Q: What does PET-OMat-S (machine-learned potential) give for wurtzite CdTe [P63mc] (+1.5% shear strain between [11-20] and [1-100])?
A: The lowest optical phonon at the zone centre (negative if imaginary) is 28.72 cm⁻¹.

Task: estimate the rigid-ion Morse (force field) result for CaAl2O4 [P21/m].
Answer: lowest optical phonon at the zone centre (negative if imaginary) 171.5 cm⁻¹

Q: What does r2SCAN give for ordered CdS0.25Se0.75 [#31] (at a pressure of 6 GPa)?
A: The lowest optical phonon at the zone centre (negative if imaginary) is 18.40 cm⁻¹.

Q: What does r2SCAN give for Be2HgSSe2 [Cmc21]?
A: The lowest optical phonon at the zone centre (negative if imaginary) is 41.71 cm⁻¹, the mean electronic relative permittivity is 6.600 and the long-wavelength refractive index (mean over directions) is 2.569.